First-principles data

| Crystal | Symmetry | Case | Functional | Minimum swap energy ΔE_swap over pairs of unlike atoms [eV] |
|---|---|---|---|---|
| spinel GeMg₂O₄ | - | - | r2SCAN+U | 2.57 |
| tetragonal AgBa₂Te₄ | P4̄m2 | - | r²SCAN | 1.74 |
| tetragonal Al₄Ra | I4/mmm | elements: metals | r²SCAN | 4.19 |
| hexagonal BMn₃SnY | P6/mmm | elements: metals | r²SCAN | 1.78 |